Calculated properties

Compound; Space group; Case; Functional; Result
Hg2Zn3S2Te3; R3m; +3% uniaxial strain along [1-100]; DFT (r2SCAN); "energy relative to the unstrained cell 3.628 meV/atom; uniaxial stress, positive in tension 1.448 GPa"
olivine LiMgPO4; -; -; DFT (r2SCAN); "mean on site force constant (Li) 53 N/m; mean on site force constant (Mg) 162 N/m; mean on site force constant (P) 1049 N/m; mean on site force constant (O) 347 N/m"
RhIrPd; P-3m1; -; DFT (r2SCAN); formation energy 0.01 eV/atom
Sn5Te6; C2/m; -; hybrid DFT (HSE06); calculated band gap 0.00 eV